Calculated properties

| crystal | space group | functional | electron band mass [m_e] |
|---|---|---|---|
| lead metaniobate | No. 146 | DFT (r2SCAN) | 15.00 |